DFT results

Within EAM (force field), Al₇Cu (No. 47) is found to have a unit cell volume of 128.6 Å³ and a number of formula units Z of 1. AgCsF₆Pt (No. 149) was studied in r2SCAN, where its volume of the unit cell equals 191.0 Å³ and its number of atoms in the cell equals 9. Within PBEsol, Cd₅MgSe₆ (No. 164) is found to have a cell volume of 262.8 Å³ and a number of atoms in the cell of 12. Within r2SCAN, Cl₂F₃HP₂ (No. 1) is found to have a unit cell volume (8 atoms) of 178.2 Å³. MoW₂ (No. 139) was studied in EAM (force field), where its cell volume equals 95.33 Å³ and its number of atoms in the cell equals 6. Within HSEsol, Tl2Hg4AlCl9 (P1) is found to have a volume of the unit cell (16 atoms) of 509.4 Å³. Within PBEsol, Mg₂Pt₉Sc (No. 166) is found to have a volume of the unit cell (hexagonal axes, Z = 3) of 613.9 Å³. Within r2SCAN, ordered Hg₀.₂₅Mg₀.₇₅Se (No. 215) is found to have a unit cell volume (8 atoms) of 216.3 Å³ and a volume per atom of 27.04 Å³.